cubic LiPbSb (F-43m) was studied in LDA (remark: doubtful: the cell is unstable against strain in DFT), where its C11 equals 38.48 GPa, its C12 equals 31.55 GPa and its C44 equals -7.18 GPa. In the lab, MnO2 (phase not stated) shows a thermal conductivity of 7.234 W/(m K) (298 K). In the lab, MnO2 (α, I4/m) shows a thermal conductivity of 0.65 W/(m K) (300 K, n-type, hydrothermally synthesized sample). Within r2SCAN+U, gamma-MnO2 (C2/m) (at T = 300 K) is found to have a κL,a of 41 W/mK, a lattice thermal conductivity along the b axis of 99 W/mK and a lattice thermal conductivity κl in the c direction of 37 W/mK. A vacant S site (Va_S) in monoclinic Y2OS2 (P21/c) (site multiplicity 4, Wyckoff letter e, coordinates 0.42 0.22 0.47) was studied in r2SCAN with HSE06 band edges (remark: further charges may be stable), where its zero-phonon energy for hole capture at a centre of charge +1 equals 2.16 eV, its lattice relaxation energy for hole capture by the +1 charge state equals 0.62 eV, its average phonon energy for hole capture in charge state +1 equals 30 meV, its lower limit of the Huang-Rhys parameter for hole capture at q = +1 equals 20.4, its classical NMP hole-capture barrier (initial charge state +1) equals 0.95 eV and its peak photon energy emitted if hole capture by the +1 charge state is radiative equals 1.54 eV. Within vdW-DF2, monoclinic CuO (C2/c) is found to have a magnetic moment per atom of 0.0 μB per atom. Electrons in Cu2GaAlO4 (P-3m1) was studied in r2SCAN + SOC, where its Seebeck coefficient (1e+18 cm⁻³ doping, 900 K) equals -568 uV/K, its Seebeck coefficient (1e+19 cm⁻³ doping, 900 K) equals -371 uV/K, its Seebeck coefficient (1e+20 cm⁻³ doping, 900 K) equals -184 uV/K and its Seebeck coefficient (1e+21 cm⁻³ doping, 900 K) equals -47 uV/K. Within HSE06, holes in the valence band of rhombohedral NaDySe2 (R-3m) is found to have a maximum power factor divided by relaxation time at 300 K with a Seebeck coefficient magnitude of at least 100 μV/K of 13 ×10¹⁰ W/(m K² s). Within r2SCAN+rVV10, non-crystalline Ge28S37Sb29Si6 (remark: a learned potential made the glass; this method failed its lab check; its conductivities tend to be low) is found to have an Allen–Feldman thermal conductivity κAF at 300 K of 0.170 W/mK and an α(300 K) of 0.121 mm²/s. Within r²SCAN, monoclinic AmB4O8 (C2/c) is found to have a 2p-projected electron count per O site in the occupied bands of 4.8 and an occupied O 2p band center relative to the valence band maximum of -3.69 eV. Within r2SCAN, against HSE06's band edges, Bi on Se's site in Al4C2SeS (I-4) is found to have an EC − ED of 1.23 eV, an acceptor CTL w.r.t. VBM of 1.59 eV and a depth of the defect's deepest level from the nearer band edge of 1.06 eV. cubic VFeCoSn (F-43m) was studied in r²SCAN, where its magnetic moment per atom equals 0.5 μB per atom. Zn vacancy in ZnGa2S4 (P-42m) was studied in r2SCAN with HSE06 band edges (remark: further charges may be stable), where its emission FWHM at 300 K for electron capture in charge state -1 equals 0.45 eV. Within r²SCAN, rhombohedral Na3Y3TeS8 (R-3m) is found to have an effective mass of electrons in the (001) plane of 0.40 m_0 and a me*[001] of 0.93 m_0.